With r2SCAN, we obtain for Ag6Sn [R-3m] a colour parameter L* of 84, an a* of 4, a b* of 3 and a colour coordinate C* (CIELAB) of 5. Calculations on GaN covered by amorphous Pr0.9Sc0.1O1.5 with r2SCAN with hybrid band edges (remark: a learned potential made the glass; 4f levels left out) yield a valence band offset (hole barrier) of 0.355 eV. With r2SCAN, we obtain for Ga5PAs3Sb [R3m] (under uniaxial strain of +2.25% in the [11-20] direction) a min. optical phonon freq. at Γ (imag. as negative) of 40.80 cm^-1. Calculations on Ti8In4BN3 [P-3m1] with r2SCAN yield an absorption cross section per unit volume of a small sphere in water from 400 to 700 nm of 15 μm²/μm³ and an absorption cross section per unit volume of a small sphere in water from 700 to 1350 nm of 4.6 μm²/μm³. With r2SCAN, we obtain for YGaIrO6 [P-31c] a square root of the per-axis mean-square displacement (MSD) of Y at 0 K of 0.037 angstrom, a square root of the per-axis mean-square displacement (MSD) of Ga at 0 K of 0.038 angstrom, a square root of the per-axis mean-square displacement (MSD) of Ir at 0 K of 0.026 angstrom and a square root of the per-axis mean-square displacement (MSD) of O at 0 K of 0.054 angstrom. With r2SCAN, we obtain for a neutral zinc-site vacancy (VZn) in Ca2ZnAsP [Cmc21] (Zn-rich conditions) an unrelaxed formation energy E_f of 2.69 eV and a change in total magnetization of 0.0 Bohr magnetons. Calculations on the Cu2HfTe3 (100) surface [C2/m] (outermost layer Cu, subsurface Te) with r2SCAN yield an outward shift δz of outer Cu atoms with respect to mid-slab of -0.39 angstrom. With r2SCAN+rVV10, we obtain for Ac4CoBr5 [Immm] a magnitude of the Co spin magnetic moment with spin-orbit coupling of 1.06 Bohr magnetons. With r2SCAN, we obtain for CaLa3Ir8 [R3m] an elastic constant C11 of 269 GPa, an elastic constant C12 of 147 GPa, an elastic constant C13 of 138 GPa, an elastic constant C33 of 276 GPa, an elastic constant C44 of 55.0 GPa and an elastic constant C14 of -11.5 GPa. With r2SCAN, we obtain for Mg6IrPt2 [P-3m1] a shortest Mg–Ir distance of 2.54 angstrom and a shortest Mg–Pt distance of 2.66 angstrom. Calculations on Sr3In9Ge2 [Immm] with r2SCAN yield a DOS at the Fermi level of 0.33 per eV per atom. With r2SCAN+rVV10, we obtain for the (001) surface of C8H10K4O13 [C2] (ending in H over KO2, from the bulk band edges) an E_vac − E_VBM of 5.98 eV. Calculations on Ba(110) on Al-ended V2AlC(0001) (211 MAX structure) with r2SCAN+rVV10 yield a separation work of 1.48 J m-2, a min(W_sep, 2γ_metal) of 0.80 J m-2, a contact angle (CA) of 0 ° and an interlayer distance at the interface of 2.87 angstrom. Calculations on Ba2SrIn2 [P4/mbm] with r2SCAN yield a shortest In–In bond length of 2.94 angstrom, a shortest Sr–In distance of 3.64 angstrom and a shortest Ba–In distance of 3.75 angstrom. Calculations on TlPbNpCl6 [P-31c] with r2SCAN+U yield an average volume of thallium atoms by Bader partitioning of 34.7 Å^3, an average volume of lead atoms by Bader partitioning of 24.7 Å^3, an average volume of neptunium atoms by Bader partitioning of 21.3 Å^3 and an average volume of chlorine atoms by Bader partitioning of 36.7 Å^3. With r2SCAN, we obtain for MnCo2Sn3 [Cmmm] ((100) biaxial strain, ε_∥ = +2%, ε_⊥ = 0) (remark: doubtful: the cells may be in different spin or electronic states, so their differences needn't come from the stated change) a min. optical phonon freq. at Γ (imag. as negative) of 86.99 cm^-1. Calculations on Sc3InO [Imma] with r2SCAN yield a size of the O NMR quadrupolar coupling C_Q of 0.885 MHz and a highest O NQR frequency of 0.253 MHz. Calculations on TlCr4VS8 [Cm] with r2SCAN yield a magnitude of the V spin magnetic moment with spin-orbit coupling of 1.61 Bohr magnetons. With HSE06, we obtain for the Mg2ZnS3 (010) surface [Cc] (outermost layer MgZnS2, subsurface Mg2S2, from the bulk band edges) a conduction band minimum below the vacuum level of 2.97 eV. Calculations on CaPd2Au [R-3m] with r2SCAN yield a theoretical energy gap including spin-orbit interaction of 0.00 eV. Calculations on Ba24MgZr5O36 [P-1] with r2SCAN0 yield an enthalpy of formation of -3.00 eV atom⁻¹. With HSE06 with spin–orbit coupling, we obtain for conduction-band electrons in magnesium metastannate [I4/mcm] a Seebeck coefficient (1e+18 cm⁻³ doping, 300 K) of -324 μV/K, a Seebeck coefficient (1e+19 cm⁻³ doping, 300 K) of -143 μV/K and a Seebeck coefficient (1e+20 cm⁻³ doping, 300 K) of -38 μV/K. With r2SCAN+rVV10, we obtain for Ag2AuTe5 [C2/m] a volume of 26.5 A^3/atom. With r2SCAN, we obtain for ScPtNiGa [P-6m2] a lattice parameter along the a axis of 4.162 angstrom, a c-axis lattice parameter of 8.388 angstrom, a mass density of 9.725 g/cm^3 and an avg. NN distance r_NN of 2.567 angstrom. With r2SCAN, we obtain for rubidium lithium molybdate [Cc] a bulk modulus B of 23 GPa. With r2SCAN, we obtain for MnAuAl2 [P4/mmm] a shortest Mn–Al distance of 2.65 angstrom and a shortest Au–Al distance of 2.80 angstrom. Calculations on Ba5PtSe4 [I4/mmm] (600 K) with r2SCAN+rVV10 yield a frequency at which the normalised accumulated lattice thermal conductivity reaches 50% of 48 cm^-1 and a frequency at which the normalised accumulated lattice thermal conductivity reaches 90% of 97 cm^-1. With r2SCAN+U+rVV10, we obtain for Na3MoO4 [Pmn21] a volume of 14.0 A^3/atom. Calculations on TlAgV2O6 [C2/c] with r2SCAN yield a shear modulus of 13.7 GPa, an E of 37.3 GPa, a transverse contraction ratio of 0.36, a mass density of 5.45 g/cm^3, a bulk modulus B of 43.3 GPa and a universal anisotropy of 1.1. With r2SCAN, we obtain for NiAgZn2 [R-3m] an unscreened free-carrier plasma energy ħω_p of 6.91 eV, a lowest unscreened intraband plasma energy over electric-field directions of 6.39 eV, a lowest plasmon frequency of 10.60 eV, a negative of the ratio of the real to the imaginary part of the permittivity at 633 nm of 0.41, a solar absorptance of an opaque sample of 32 % and a visible transmittance T_vis at a film thickness of 10 nm of 30 %. Calculations on CsLiReCl6 [P312] with HSE06 yield a theoretical E_g (direct) of 3.15 eV. With AM05, we obtain for cubic calcium metasilicate perovskite (at 9 gigapascals) a conduction-band effective mass of 0.41 m_0.